Computed values

CoCrO4 (Cmcm) by PET-OMat-S (machine-learned potential) => unit-cell volume (24 atoms) 297.4 Å³
CrTi6C4Ge (P-6m2) by PET-OMat-S (machine-learned potential) => unit cell volume (12 atoms) 146.8 Å³, volume per atom 12.23 Å³
lead tin oxide (PbSn3O8) (Cmmm) by MACE-MPA-0 (machine-learned potential) => volume of the conventional unit cell 314.4 Å³, number of atoms in the cell 24, volume per atom 13.10 Å³
iron silicide (FeSi2) (P4/mmm) by HSEsol => volume of the conventional unit cell 35.42 Å³, number of formula units Z 1
intermetallic Fe5Co (P-1) by GGA-PBEsol (remark: doubtful: it relaxed to a cell whose proportions differ from the given one's by over 8%) => cell volume V (6 atoms) 65.96 Å³
SiS2F5 (C2/m) by r2SCAN+D3(BJ) => unit cell volume (16 atoms) 227.2 Å³, volume per atom 14.20 Å³
strontium zinc oxide (SrZnO2) (R-3m) by MACE-MPA-0 (machine-learned potential) => volume of the conventional unit cell (hexagonal axes) 232.7 Å³, number of formula units Z 3, volume per atom 19.39 Å³
ZrIBr2 (Ama2) by r2SCAN+D3(BJ) => conventional cell volume 540.2 Å³, number of formula units Z 4
HfNbB2 (R-3m) by r2SCAN meta-GGA => unit-cell volume (hexagonal axes) 156.7 Å³, number of atoms in the cell 12
Ga3As2Sb (P3m1) by PBE+D3(BJ) => cell volume (Z = 1) 150.1 Å³
tantalum gallium silicide (Ta6GaSi) (P-6m2) by TM => unit-cell volume 134.9 Å³, number of formula units Z 1, volume per atom 16.86 Å³
TaNb3AsP3 (Pmm2) by GGA-PBEsol => cell volume 127.4 Å³, number of formula units Z 1, volume per atom 15.92 Å³
gallium germanide (Ga3Ge2) (P4/mbm) by GGA-PBE => cell volume V 197.4 Å³, number of formula units Z 2
rock salt SnSe (Fm-3m) by r2SCAN+SOC => cell volume 218.3 Å³, number of atoms in the cell 8
Li2SrSnTe2Se2 (Fmm2) by MACE-MPA-0 (machine-learned potential) => unit cell volume (32 atoms) 932.1 Å³, volume per atom 29.13 Å³
rock salt CoO (Fm-3m) by BLYP => cell volume 77.52 Å³, number of formula units Z 4
MoRuNi2 (Pmm2) by r2SCAN meta-GGA => volume of the unit cell 49.75 Å³, number of atoms in the cell 4
CuAg3Ge2S6 (P1) by HSE06 hybrid DFT => volume of the unit cell 257.0 Å³, number of formula units Z 1
Y3GeC (Cmcm) by GGA-PBEsol => conventional cell volume 428.5 Å³, number of formula units Z 4
intermetallic TaNbZn (P4/nmm) by r2SCAN+SOC => unit cell volume 101.7 Å³, number of formula units Z 2
ZnCd3As4O14 (C2) by HSE06 hybrid DFT => unit cell volume 586.0 Å³, number of atoms in the cell 44, volume per atom 13.32 Å³
LiNO3 (R-3c) by MACE-MPA-0 (machine-learned potential) => volume of the conventional unit cell (hexagonal axes, 30 atoms) 310.4 Å³
potassium lanthanum titanium oxide (K2La2Ti3O10) (I4/mmm) by GGA-PBE => volume of the unit cell (34 atoms) 459.0 Å³
cesium rubidium iodide (CsRb3I4) (Pm-3m) by r2SCAN+rVV10 => unit cell volume 407.4 Å³, number of formula units Z 1, volume per atom 50.93 Å³
tungsten molybdenum boride (WMoB) (Fmmm) by r2SCAN meta-GGA => unit cell volume 293.0 Å³, number of formula units Z 8
intermetallic ZrSn (P4/mmm) by BEEF-vdW => unit cell volume (2 atoms) 45.34 Å³
potassium mercury oxide (K2HgO2) (I4/mmm) by GGA-PBE => unit-cell volume (Z = 2) 224.8 Å³
NbSnS2Se2 (P-3m1) by rVV10 => unit cell volume 138.5 Å³, number of atoms in the cell 6
Ir4Rh4Zn4MgAl3 (P-42m) by r2SCAN meta-GGA => volume of the unit cell 215.9 Å³, number of atoms in the cell 16
intermetallic ZrPt8 (I4/mmm) by r2SCAN meta-GGA => volume of the conventional unit cell 283.7 Å³, number of formula units Z 2, volume per atom 15.76 Å³
barium strontium tantalum oxide (Ba4Sr2Ta2O11) (Amm2) by HSE06 hybrid DFT => cell volume V 659.3 Å³, number of atoms in the cell 38, volume per atom 17.35 Å³
α-CsCl by vdW-DF-C09 => conventional cell volume 63.50 Å³, number of formula units Z 1